According to r2SCAN+rVV10, RbCeBr5 (C2/c) has a mh* at 10° from [101̄] of 3.1 m0, a mh* at 14° from [101] of 5.3 m0 and a hole eff. mass (b direction) of 12 m0.
According to r2SCAN+rVV10, Rb3Mg2SnCl9 (P-3m1) has a m* of holes parallel to the (001) plane of 1.4 m0 and a hole effective mass along the c axis of 30 m0.
At the r²SCAN level, Ho₂CuB₈O₁₆ (No. 55) shows a hole eff. mass (b direction) of 4.6 m0 and a hole effective mass along the a axis of 13 m0.
At the r2SCAN+rVV10 level, C₇H₉N₃O (No. 14) shows a hole effective mass along the a axis of 3.0 m0 and a hole eff. mass (b direction) of 3.5 m0.
At the r2SCAN+rVV10 level, ZrSnSeS₃ (No. 31) shows a hole effective mass along the c axis of 0.48 m0, a hole effective mass along the a axis of 2.3 m0 and a hole eff. mass (b direction) of 9.9 m0.
According to r2SCAN+rVV10, RbBiS₂ (No. 160) has a m* of holes parallel to the (001) plane of 1.3 m0 and a hole effective mass along the c axis of 6.7 m0.
According to r²SCAN, Mg₂VNi₃Bi₃ (No. 9) has a mh* at 2° from [101] of 0.74 m0, a hole eff. mass (b direction) of 0.78 m0 and a mh* at 2° from [101̄] of 2.9 m0.
At the r2SCAN+rVV10 level, ordered In₀.₅Al₀.₅F₂ (No. 12) shows a hole eff. mass (b direction) of 0.22 m0, a hole effective mass along the c axis of 1.0 m0 and a hole effective mass along a* of 43 m0.
According to r²SCAN, CsBa2Ni2H11 (I4/mmm) has a m* of holes parallel to the (001) plane of 10 m0 and a hole effective mass along the c axis of 0.49 m0.
According to r2SCAN+rVV10, C16H14N4S2 (Pc) has a hole eff. mass (b direction) of 2.1 m0 and an effective mass of holes at 7° to the a-axis of 36 m0.
At the r2SCAN+rVV10 level, Ca3Te2S (P-3m1) shows a m* of holes parallel to the (001) plane of 0.49 m0 and a hole effective mass along the c axis of 1.1 m0.
At the r2SCAN+rVV10 level, Ba(OH)₂·H₂O (No. 26) shows a hole effective mass along the a axis of 2.0 m0, a hole effective mass along the c axis of 2.6 m0 and a hole eff. mass (b direction) of 20 m0.